formula  symmetry  theory  Sr 4d partial density of states at the Fermi level per eV per Sr atom  Zn 3d partial density of states at the Fermi level per eV per Zn atom  Ge 4s partial density of states at the Fermi level per eV per Ge atom  Ge 4p partial density of states at the Fermi level per eV per Ge atom  Si 3p partial density of states at the Fermi level per eV per Si atom
Sr2ZnGe2Si  P63/mmc  DFT (r2SCAN)  0.077  0.004  0.025  0.070  0.093